Calculated properties

[r²SCAN with the gap of HSE06, with independent particles] V₅Mg₈O₁₆ (space group No. 1): film's extinction coefficient k at 248 nm = 0.40, film's refractive index n at 248 nm = 2.20
[r²SCAN+U with the gap of HSE06, with independent particles] V₃NbO₈ (space group No. 8): film's extinction coefficient k at 248 nm = 0.49, film's refractive index n at 248 nm = 2.63